Calculated properties

Formula	Space group	Theory	Result
EuZn2P2	P-3m1	revPBE+D3	volume of the conventional unit cell 92.70 Å³; number of atoms in the cell 5
BaPdSe2	Cmcm	PET-OMat-S+D3(BJ) (machine-learned potential)	volume of the conventional unit cell (Z = 4) 445.3 Å³
ZnNi2WO6	R3	r2SCAN+U	volume of the conventional unit cell (hexagonal axes, Z = 3) 316.8 Å³
LaAlO3 (lanthanum aluminate)	C2/m	PBEsol	volume of the conventional unit cell (20 atoms) 280.9 Å³
LaPdGaN	P4/nmm	r2SCAN	volume of the conventional unit cell 140.6 Å³; number of atoms in the cell 8
Cr3Si (trichromium silicide)	Pm-3n	r2SCAN	volume of the conventional unit cell 91.52 Å³; number of atoms in the cell 8; volume per atom 11.44 Å³
TiVCrMn	P4mm	r2SCAN	volume of the conventional unit cell (4 atoms) 55.52 Å³
HgGa4As4S	R3m	HSE06	volume of the conventional unit cell (hexagonal axes, Z = 3) 703.2 Å³
K2Nb2O3Se3	R3m	PBE	volume of the conventional unit cell (hexagonal axes, Z = 3) 576.2 Å³
MgInGe	F-43m	r2SCAN	volume of the conventional unit cell 290.4 Å³; number of atoms in the cell 12
TlIn3H4Se4	P1	r2SCAN+D3(BJ)	volume of the conventional unit cell (12 atoms) 298.5 Å³
Fe3C2	Cmcm	SevenNet-l3i5 (machine-learned potential)	volume of the conventional unit cell (Z = 4) 172.1 Å³